According to VASP (PBEsol), hexagonal 4H-SiC grown at T = 2175 °C (anion share 1) and doped to 10^19.5 cm⁻³ with beryllium and to 10^19.5 cm⁻³ with tin has an acceptor ionization energy of 0.293 eV, a log10 concentration at the solubility limit (at./cm³) of 18.94 and a μ − μ_sat of 0.870 eV.
At the HSE06 with PBEsol spin-orbit shift level, 10^20.65 cm⁻³ Nb-doped WSe2 from growth at 1100 °C and anion share 0.6 shows an acceptor ionization energy of 0.139 eV.
At the HSE (33% exact exchange) level, 10^20.2 cm⁻³ Na-doped SnS from growth at 600 °C and anion share 0.7 shows an acceptor ionization energy of 0.00140 eV.
According to VASP (PBEsol), Ti-doped (10^17.5 cm⁻³) WS2 alloyed with 25% MoS2 and grown at 1025 °C with an anion share of 1 has an acceptor ionization energy of 0.238 eV and a μ − μ_sat of -0.508 eV.
At the DFT code (r2SCAN) level, GaSe, doped with 10^15.3 cm⁻³ Ag, grown at 600 °C with anion share 1 shows an acceptor ionization energy of 0.401 eV, a log10 of the compensating charge concentration in cm⁻³ of 14.61, a log10 concentration at the solubility limit (at./cm³) of 15.98 and a μ − μ_sat of -0.124 eV.
According to our DFT code (r2SCAN), MoS2–WS2 alloy (50% WS2) doped with Ti to 10^19.1 cm⁻³, grown at 900 °C, anion share 0.4 and a hydrogen partial pressure of 10^−3.5 bar, with a post-growth anneal at 425 °C (remark: hydrogen from H2 or its compound with the anion, whichever gives it the lower chemical potential) has an acceptor ionization energy of 0.227 eV, a log10 concentration at the solubility limit (at./cm³) of 18.59 and a μ − μ_sat of 0.207 eV.
At the HSE (33% exact exchange) with Kumagai-Oba correction level, ZnTe doped to 10^20.7 cm⁻³ with silver, grown at 1000 °C in 10^−1 bar of hydrogen with the anion chemical potential a fraction 1 of the way from the anion-poor to the anion-rich limit, and subsequently annealed at 500 °C shows an acceptor ionization energy of 0.0865 eV.
At the HSE06 with charged-cell correction level, aluminum-doped 4H-SiC with a doping concentration of 10^20.5 cm⁻³, grown at 2200 °C, an anion share of 1 and a hydrogen pressure of 10^−0.5 bar (remark: hydrogen from H2 or its compound with the anion, whichever gives it the lower chemical potential) shows an acceptor ionization energy of 0.213 eV.